DFT results

- Cs2GeI2Br2 (No. 42): r2SCAN electronic contribution to the dielectric constant from r2SCAN 4.19
- BaAl2S4 (No. 66): a learned potential, on slabs that it relaxed and DFT didn't ⟨γ⟩_Wulff (MLIP-relaxed slabs, not DFT-relaxed) 0.48 J/m^2, area fraction of the dominant facet family in the Wulff shape (MLIP-relaxed slabs, no DFT relaxation) 65 %, flatness of the Wulff construction from slabs optimized with a machine-learned interatomic potential and not with DFT 1.03, elongation of the equilibrium crystal shape from slabs relaxed with a machine-learned potential rather than DFT 2.34, sphericity Ψ of the Wulff construction from slabs optimized with a machine-learned interatomic potential and not with DFT 0.82
- CaAc2Te4 (No. 122): r2SCAN+rVV10 density ρ 6.94 g/cm³, energy above the lowest-energy combination of other phases 16 meV atom⁻¹, E_coh per atom 4.75 eV/atom
- HfNi2Si2 (No. 139): SevenNet-l3i5 (machine-learned potential) formation energy per atom -0.77 eV/atom
- LiBrF4 (No. 2): r2SCAN formation energy per atom -1.66 eV/atom
- GaAs, uniaxial [110] strain of -1.2%: PBEsol wavenumber of the lowest-lying optical phonon at the Brillouin zone centre (negative if imaginary) 264.0 1/cm
- BrF3 (P212121): r2SCAN+D4 Raman shift of the strongest line above 50 cm⁻¹ 621 1/cm, scattering efficiency S of the strongest band at Raman shifts above 50 cm⁻¹ 450.4 10⁻⁹ per cm and steradian, differential Raman cross-section per unit volume summed over all non-LO lines above 50 cm⁻¹ 1643.5 10⁻⁹ per cm and steradian, contribution of the strongest Raman mode to the total peak area above 50 cm⁻¹ (without longitudinal optical modes) 27 %, highest Γ-point phonon frequency without LO–TO splitting 624 1/cm
- Mg3Ag13 (No. 99), In_Ag center (site 8 of 9), substituted fraction x = 1/26: PET-MAD-S 1.6 (machine-learned potential) substitution energy -0.02 eV